LiAgAu2 (P4/mmm)
functional: DFT-r2SCAN
density: 12.93 g/cm³
formation energy ΔE$_{cp}$ relative to the most competing phases: 1 meV/atom
cohesion energy: 3.15 eV atom⁻¹
D(E$_F$): 0.27 per eV per atom

LiAu$_5$ (F$\bar{4}$3m)
functional: DFT-PBEsol
lowest ω$_{opt}$(Γ) (< 0 if imaginary): -32.41 cm^-1